Simulation summary

Within DFT (r2SCAN), CsGeAs [No. 156] is found to have a volume of the conventional unit cell of 94.00 Å³ and a number of formula units Z of 1.
Within DFT (PBEsol), bcc iron [No. 229] is found to have a volume of the conventional unit cell (2 atoms) of 21.67 Å³.
B3 aluminum arsenide was studied in CHGNet 0.3.0 (machine-learned potential), where its volume of the conventional unit cell (Z = 4) equals 188.5 Å³.
Within HISS, TiNb<sub>2</sub>Sr<sub>3</sub>O<sub>9</sub> [No. 164] is found to have a volume of the conventional unit cell (Z = 1) of 187.3 Å³.
Within DFT (PBEsol), Ge<sub>3</sub>CO<sub>8</sub> [No. 5] is found to have a volume of the conventional unit cell of 365.0 Å³ and a number of atoms in the cell of 24.
zinc orthotitanate (Zn<sub>2</sub>TiO<sub>4</sub>) [No. 227] was studied in DFT (r2SCAN), where its volume of the conventional unit cell equals 600.3 Å³ and its number of atoms in the cell equals 56.
SnSi<sub>2</sub>Ge<sub>3</sub> [No. 119] was studied in DFT (PBEsol), where its volume of the conventional unit cell equals 282.9 Å³, its number of atoms in the cell equals 12 and its volume per atom equals 23.57 Å³.
Within SevenNet-l3i5 (machine-learned potential), Sn<sub>2</sub>CoPdAg<sub>4</sub> [No. 6] is found to have a volume of the conventional unit cell (Z = 1) of 141.4 Å³.
Within PET-OMat-S (machine-learned potential), Rb2CAs2 [C2/m] is found to have a volume of the conventional unit cell (10 atoms) of 371.7 Å³.
Nb<sub>2</sub>Pd<sub>3</sub>S<sub>8</sub> [No. 164] was studied in HSE06+D3(BJ), where its volume of the conventional unit cell equals 295.1 Å³ and its number of formula units Z equals 1.
Within r²SCAN+rVV10, Zn<sub>2</sub>CaSb<sub>2</sub> [No. 164] is found to have a volume of the conventional unit cell of 125.5 Å³ and a number of formula units Z of 1.
Within DFT (PBEsol), NiY [No. 221] is found to have a volume of the conventional unit cell (Z = 1) of 36.99 Å³.